First-principles data

TiNb2Ge2 (P4/mbm), neutral Ti vacancy, 30-atom cell by r2SCAN => mean outward shift of the defect site's first shell of neighbours -0.129 Å, largest shift of a host atom 0.134 Å
Sr2Ca6IrPd (Fm-3m), neutral Ir-on-Ca antisite, 40-atom cell by r2SCAN => mean outward shift of the defect site's first shell of neighbours -0.522 Å, largest shift of a host atom 1.506 Å
Al5In2P3Sb4 (Cm), neutral Sb vacancy (site 2 of 4), supercell size: 42 atoms by r2SCAN => mean outward shift of the defect site's first shell of neighbours -0.471 Å, largest shift of a host atom 0.742 Å
Ga3Al4N7 (C2/m), neutral Al vacancy (site 1 of 2), 42-atom cell by r2SCAN => mean outward shift of the defect site's first shell of neighbours 0.149 Å, largest shift of a host atom 0.171 Å